Simulation summary

We ran DFT-r2SCAN on the PrFe₄Sb₁₂ (110) surface [Im3̄, #204] (terminated by half a layer of Sb, with Sb beneath and, on the other side, terminated by half a layer of Sb, with Fe₂Sb₂ beneath) and found that its γ_avg is 0.82 J/m² and its mean tensile surface stress averaged over in-plane directions is 0.1 N/m.
We ran DFT-r2SCAN on the CoRh₄Ga₃ (011) surface [Pmmm, #47] (RhGa-terminated, with RhGa and RhGa beneath and, on the other side, CoRh-terminated, with RhGa beneath) and found that its γ_avg is 2.11 J/m² and its mean tensile surface stress averaged over in-plane directions is 1.6 N/m.